Simulation summary

Task: estimate the r2SCAN result for CaAlGeH in No. 129.
Answer: unit-cell volume 138.7 Å³ and number of atoms in the cell 8

Task: estimate the LDA result for GaAl3P3Bi in R3m.
Answer: cell volume (hexagonal axes) 537.0 Å³ and number of atoms in the cell 24